First-principles data

formula & symmetry & theory & result \\
\hline
KLi$_{2}$AgBr$_{4}$ & I$\bar{4}$2m, No. 121 & r2SCAN+rVV10 & shortest Li–Br distance 2.55 angstrom; shortest Ag–Br distance 2.70 angstrom; shortest K–Br distance 3.10 angstrom \\
Sc$_{4}$Ni$_{3}$Al$_{16}$ & P4/mmm, No. 123 & r2SCAN & shortest Ni–Al distance 2.31 angstrom; nearest-neighbour Al–Al distance 2.63 angstrom; shortest Sc–Al distance 2.91 angstrom \\
Mn$_{3}$Pd$_{3}$Au$_{2}$ & Cmmm, No. 65 & r2SCAN & shortest Mn–Pd distance 2.69 angstrom; shortest Mn–Au distance 2.77 angstrom \\
C$_{18}$H$_{15}$Cl$_{3}$N$_{2}$Zn & P$\bar{1}$, No. 2 & r2SCAN+rVV10 & shortest N–H distance 1.02 angstrom; shortest H–C distance 1.08 angstrom; shortest N–C distance 1.33 angstrom; nearest-neighbour C–C distance 1.37 angstrom; shortest N–Zn distance 2.06 angstrom; shortest Zn–Cl distance 2.24 angstrom \\